Computed values

At the r2SCAN+U level, the (010) surface of BaMoOF4 (Pbcm, no. 57) (terminated by 3 F, with Ba beneath) shows a moment within spheres of topmost atoms (Mo) of 1.13 μB.
According to r2SCAN meta-GGA, the (001) surface of Gd2HfO5 (Cmcm) (ending in Gd over O) has a moment within spheres of topmost atoms (Gd) of 6.75 μB.
At the r2SCAN meta-GGA level, the (111) surface of antiperovskite Fe3RhN (terminated by a half layer of N, with Fe3Rh beneath) shows a moment within spheres of topmost atoms (Fe) of 2.84 μB and a moment within spheres of topmost atoms (Rh) of 1.09 μB.
At the r2SCAN meta-GGA level, the (101) surface of SmCrS3 (Pnma) (ending in S over Sm) (remark: 4f moments left out) shows a moment within spheres of topmost atoms (Cr) of 2.75 μB.
At the r2SCAN meta-GGA level, the (102) surface of EuBi2O4Br (P4/mmm, no. 123) (O-terminated, with O and Bi beneath) shows a moment within spheres of topmost atoms (Eu) of 5.98 μB.
According to r2SCAN meta-GGA, the (001) surface of CuWO3F2 (P21/m) (ending in half a plane of Cu over 2 F) has a moment within spheres of topmost atoms (Cu) of 0.70 μB.
At the r2SCAN+U level, the (011) surface of BaY2NiO5 (Immm, no. 71) (terminated by a half layer of Ba, with O beneath) shows a moment within spheres of topmost atoms (Ni) of 1.59 μB.
According to r2SCAN meta-GGA, the (101) surface of L10 NiCu (NiCu-terminated, with NiCu beneath) has a moment within spheres of topmost atoms (Ni) of 0.72 μB.
According to r2SCAN meta-GGA, the (110) surface of antiperovskite MgCo3C (terminated by a half layer of Co, with MgCoC beneath) has a moment within spheres of topmost atoms (Co) of 1.73 μB.
At the r2SCAN meta-GGA level, the (0001) surface of Sc6IrO12 (R-3) (ending in 3 O over 3 O and 3 Sc) shows a moment within spheres of topmost atoms (Ir) of 1.10 μB.
According to r2SCAN meta-GGA, the (001) surface of Sr2CuFeO3S (P4/nmm, no. 129) (terminated by a half layer of Cu, with S beneath) has a moment within spheres of topmost atoms (Fe) of 3.61 μB.
According to r2SCAN+U, the (100) surface of orthorhombic LaFeO3 (Pnma, no. 62) (terminated by 2 O, with La beneath) has a moment within spheres of topmost atoms (Fe) of 3.77 μB.
According to r2SCAN meta-GGA, the (101) surface of Ba2TmCu3O6 (P4/mmm, no. 123) (CuO-terminated, with Ba beneath) (remark: 4f moments left out) has a moment within spheres of topmost atoms (Cu) of 0.36 μB.
At the r2SCAN meta-GGA level, the (101) surface of UPb (I41/amd) (ending in Pb over U) shows a moment within spheres of topmost atoms (U) of 2.90 μB.
At the r2SCAN meta-GGA level, the (010) surface of LaMgFe2Al7 (Pbam) (ending in Al over LaAl2) shows a moment within spheres of topmost atoms (Fe) of 2.23 μB.
According to r2SCAN+U, the (001) surface of Mg2NiTa2O8 (C2/c, no. 15) (O-terminated, with 2 O beneath) has a moment within spheres of topmost atoms (Ni) of 1.67 μB.
According to r2SCAN meta-GGA, the (101) surface of CaFePN (P4/nmm, no. 129) (Ca-terminated, with Fe beneath) has a moment within spheres of topmost atoms (Fe) of 2.09 μB.